Computed values

At the r2SCAN level, Li3SbS3 [Pna21] shows a second-order elastic constant C11 of 38.9 GPa, a second-order elastic constant C12 of 14.5 GPa, a second-order elastic constant C13 of 16.1 GPa, a second-order elastic constant C22 of 74.5 GPa, a second-order elastic constant C23 of 19.1 GPa and a second-order elastic constant C33 of 55.5 GPa.

At the r2SCAN level, Sr3Ag4Si4 [Immm] shows a second-order elastic constant C11 of 122 GPa, a second-order elastic constant C12 of 31.3 GPa, a second-order elastic constant C13 of 51.7 GPa, a second-order elastic constant C22 of 91.2 GPa, a second-order elastic constant C23 of 46.2 GPa and a second-order elastic constant C33 of 112 GPa.